Crystal, Space group, Theory, Remark, Result
SrPbZr2O6, P4/mmm, MACE-MPA-0+D3(BJ) (machine-learned potential), -, cell volume (10 atoms) 146.0 Å³; volume per atom 14.60 Å³
ThPtAu, P-6m2, DFT-r2SCAN, -, cell volume 66.93 Å³; number of atoms in the cell 3; volume per atom 22.31 Å³
TiZrInGa, P4mm, SevenNet-l3i5 (machine-learned potential), doubtful: it relaxed to a cell whose proportions differ from the given one's by over 8%, cell volume (4 atoms) 76.43 Å³
BaAg2HfO4, C2/m, DFT-PBEsol, -, cell volume 281.4 Å³; number of atoms in the cell 16; volume per atom 17.58 Å³
Ti2VO5, C2/c, r2SCAN+U, -, cell volume (Z = 4) 342.4 Å³
SnTe2, P-3m1, DFT-r2SCAN, -, cell volume 103.0 Å³; number of atoms in the cell 3; volume per atom 34.33 Å³
Cd2HgSeTe2, Cm, DFT-r2SCAN, -, cell volume (Z = 2) 397.4 Å³
CsAg, R-3m, DFT-r2SCAN, -, cell volume (hexagonal axes) 637.8 Å³; number of formula units Z 6